Calculated properties

* ZnGaAlO4 in R3m, rhombohedral: DFT-PBE conventional cell volume (hexagonal axes) 225.7 Å³, number of formula units Z 3
* P2O2F4 in P1, triclinic: r²SCAN+D4 conventional cell volume 119.0 Å³, number of atoms in the cell 8, volume per atom 14.87 Å³
* TiNiTe4 in P-3m1, trigonal: r²SCAN+rVV10 conventional cell volume (Z = 13) 1953 Å³
* SnNi3 in I4/mmm, tetragonal: DFT-r2SCAN conventional cell volume 100.5 Å³, number of formula units Z 2